Within r²SCAN+U+rVV10, RbCdVBr₆ (C2) is found to have a field gradient Vzz (V) of 6.66 ×10²¹ V/m², a field gradient's asymmetry (V) of 0.70, a quadrupole coupling size (V) of 8.38 MHz and a highest NQR line (V) of 1.70 MHz.
Within DFT (r2SCAN), K₃LuV₂O₈ (P3̄m1) is found to have a field gradient Vzz (Lu) of -5.17 ×10²¹ V/m², a field gradient's asymmetry (Lu) of 0.00, a quadrupole coupling size (Lu) of 436 MHz, a highest NQR line (Lu) of 93.4 MHz, a field gradient Vzz (V) of -2.75 ×10²¹ V/m² and a field gradient's asymmetry (V) of 0.00.
Within r²SCAN+rVV10, C₁₀H₁₂N₄OS (P1̄) is found to have a field gradient Vzz (O) of 17.7 ×10²¹ V/m², a field gradient's asymmetry (O) of 0.77, a quadrupole coupling size (O) of 11.0 MHz, a highest NQR line (O) of 3.02 MHz, a field gradient Vzz (S) of 22.2 ×10²¹ V/m² and a field gradient's asymmetry (S) of 0.37.
Cs₃Fe₂S₄ (Pnma) was studied in r²SCAN+rVV10, where its field gradient Vzz (Fe) equals 8.46 ×10²¹ V/m² and its field gradient's asymmetry (Fe) equals 0.16.
Mn₂NiAl (I4̄m2) was studied in DFT (r2SCAN), where its field gradient Vzz (Ni) equals -0.92 ×10²¹ V/m², its field gradient's asymmetry (Ni) equals 0.00, its quadrupole coupling size (Ni) equals 3.59 MHz, its highest NQR line (Ni) equals 1.79 MHz, its field gradient Vzz (Al) equals 0.06 ×10²¹ V/m² and its field gradient's asymmetry (Al) equals 0.00.
Within DFT (r2SCAN), YCoIrSi₂ (I4̄m2) is found to have a field gradient Vzz (Y) of -3.32 ×10²¹ V/m², a field gradient's asymmetry (Y) of 0.00, a field gradient Vzz (Co) of -4.25 ×10²¹ V/m², a field gradient's asymmetry (Co) of 0.00, a quadrupole coupling size (Co) of 43.1 MHz and a highest NQR line (Co) of 9.25 MHz.
La₂NbRh₃As₄ (P4̄m2) was studied in DFT (r2SCAN), where its field gradient Vzz (La) equals -1.79 ×10²¹ V/m², its field gradient's asymmetry (La) equals 0.33, its quadrupole coupling size (La) equals 8.92 MHz, its highest NQR line (La) equals 1.89 MHz, its field gradient Vzz (Nb) equals 2.72 ×10²¹ V/m² and its field gradient's asymmetry (Nb) equals 0.00.
Within DFT (r2SCAN), Y2MgFeC (P4/mmm) is found to have a field gradient Vzz (Fe) of -10.0 ×10²¹ V/m², a field gradient's asymmetry (Fe) of 0.00, a field gradient Vzz (C) of -2.17 ×10²¹ V/m² and a field gradient's asymmetry (C) of 0.00.
Within r²SCAN+rVV10, PuHI₂ (R3m) is found to have a field gradient Vzz (H) of -0.39 ×10²¹ V/m², a field gradient's asymmetry (H) of 0.01, a quadrupole coupling size (H) of 0.027 MHz and a highest NQR line (H) of 0.020 MHz.
Within DFT (r2SCAN), Na₂Mg₂P₃O₉N (P2₁3) is found to have a field gradient Vzz (P) of 4.55 ×10²¹ V/m², a field gradient's asymmetry (P) of 0.27, a field gradient Vzz (N) of -7.30 ×10²¹ V/m², a field gradient's asymmetry (N) of 0.00, a quadrupole coupling size (N) of 3.61 MHz and a highest NQR line (N) of 2.70 MHz.
Within DFT (r2SCAN), Ca₂Pt₃Ge₅ (Ibam) is found to have a field gradient Vzz (Ca) of -1.22 ×10²¹ V/m², a field gradient's asymmetry (Ca) of 0.53, a quadrupole coupling size (Ca) of 1.20 MHz and a highest NQR line (Ca) of 0.250 MHz.
Within r²SCAN+rVV10, Ba₄Ga₄SnSe₁₂ (P4̄2₁c) is found to have a field gradient Vzz (Ba) of 7.41 ×10²¹ V/m², a field gradient's asymmetry (Ba) of 0.15, a quadrupole coupling size (Ba) of 42.3 MHz, a highest NQR line (Ba) of 21.2 MHz, a field gradient Vzz (Ga) of -2.86 ×10²¹ V/m² and a field gradient's asymmetry (Ga) of 0.74.